{"compound": "PtCuAl4", "space_group": "I422", "method": "PET-OMAD-S (machine-learned potential)", "volume of the conventional unit cell (12 atoms) [Å³]": 182.8}